DFT results

| formula | space group | method | result |
|---|---|---|---|
| In2Ga3As3Bi2 | R3m, no. 160 | HSE06 | volume of the unit cell (hexagonal axes, Z = 3) 861.2 Å³ |
| Sr3Ca5 | R-3m, no. 166 | r²SCAN+SOC | unit cell volume (hexagonal axes) 1148 Å³; number of formula units Z 3 |
| YRuIn5 | P4/mmm, no. 123 | HSE06 | unit cell volume (7 atoms) 159.6 Å³ |
| LaAsSe3 | P21/m | PET-MAD-S 1.6 (machine-learned potential) | unit-cell volume (Z = 2) 258.4 Å³; volume per atom 25.84 Å³ |
| Ba2Ga4Te3Se5 | Pm, no. 6 | BEEF-vdW | cell volume (14 atoms) 465.5 Å³ |
| NbVPd10 | C2/m, no. 12 | r2SCAN | unit-cell volume (Z = 2) 360.2 Å³ |
| B11 TiAu | P4/nmm | r²SCAN-L | cell volume V (Z = 2) 68.36 Å³ |
| CrPd6Te | P4/mmm, no. 123 | r2SCAN | unit cell volume 125.7 Å³; number of formula units Z 1 |
| Cu2ZnIn2Se3S2 | Cm, no. 8 | PBEsol | cell volume (20 atoms) 446.7 Å³ |
| MnRuSb2 | Pnnm, no. 58 | r²SCAN+rVV10 | volume of the unit cell 156.6 Å³; number of formula units Z 2 |
| WMn2Al | Fm-3m, no. 225 | PBEsol | cell volume 199.7 Å³; number of atoms in the cell 16; volume per atom 12.48 Å³ |
| ZrSiSe4 | P2/m | r²SCAN+rVV10 | volume of the unit cell 309.2 Å³; number of atoms in the cell 12; volume per atom 25.77 Å³ |